When Cs₂BaPa₂O₇ (space group No. 139) is calculated with DFT (r2SCAN), the mean Bader charge (Cs) is 0.84 e, the mean Bader charge (Ba) is 1.61 e, the mean Bader charge (Pa) is 2.91 e and the mean Bader charge (O) is -1.30 e. When BAl₂P₂As (space group No. 119) is calculated with DFT (PBEsol), the transverse speed of sound in a polycrystal is 4.152 km/s and the elastic Debye temperature is 525.2 K.